Computed values

r2SCAN meta-GGA predicts that GePbS4Sn2 (space group R3m) has a magnetic moment of 0.00 μB/atom.
r2SCAN meta-GGA predicts that Ba3Ge4 (space group Immm) has a magnetic moment of 0.00 μB/atom.
r2SCAN meta-GGA gives Hg2SnS4 (space group I-4) a magnetic moment of 0.00 μB/atom.
r2SCAN meta-GGA predicts that Ni4Sb4Zr3 (space group P-43m) has a magnetic moment of 0.00 μB/atom.
r2SCAN meta-GGA gives ThFe2 (space group Fd-3m) a magnetic moment of 1.25 μB/atom.
GGA-PBE predicts that C5MoV4 (space group P-6m2) has a magnetic moment of 0.00 μB/atom.
r2SCAN meta-GGA gives FeO(OH) (space group Pca21) a magnetic moment of 0.00 μB/atom.
r2SCAN+rVV10 gives AgO2Rh (space group P6_3/mmc) a magnetic moment of 0.00 μB/atom.